First-principles data

Within r²SCAN, K2(NO2)(NO3) (P-1) is found to have a unit cell volume of 307.6 Å³ and a number of atoms in the cell of 18. Sc2TiB6 (P6/mmm) was studied in LDA, where its unit cell volume (Z = 1) equals 81.59 Å³. Within PBE+D3(BJ), tungsten(IV) sulfide (P6_3/mmc) is found to have a unit cell volume (6 atoms) of 104.5 Å³ and a volume per atom of 17.41 Å³. Within HISS, Ba2TaSnO6 (P4/mmm) is found to have a unit cell volume (Z = 1) of 140.4 Å³ and a volume per atom of 14.04 Å³. Within rev-vdW-DF2, CdCl2-type NiCl2 (R-3m) is found to have a unit cell volume (hexagonal axes, 9 atoms) of 174.7 Å³. YAgSeTe (C2/m) was studied in GGA-PBEsol, where its unit cell volume equals 417.3 Å³ and its number of formula units Z equals 4. Sc2In3AlN6 (Pmmm) was studied in PET-MAD-S 1.6 (machine-learned potential), where its unit cell volume (Z = 1) equals 137.7 Å³. Within HSE12s, Ti5Ir3 (Im-3m) is found to have a unit cell volume of 236.0 Å³ and a number of formula units Z of 2. Within PBE+D3(BJ), WMoSe4 (Pmma) is found to have a unit cell volume of 237.0 Å³ and a number of formula units Z of 2. CaCo4B (P6/mmm) was studied in r²SCAN, where its unit cell volume (12 atoms) equals 151.0 Å³. dicalcium germanide (Fm-3m) was studied in GGA-PBEsol, where its unit cell volume equals 360.1 Å³ and its number of formula units Z equals 4. Within PET-OMAD-S (machine-learned potential), Zn3HgSSeTe2 (Cm) is found to have a unit cell volume (16 atoms) of 410.9 Å³.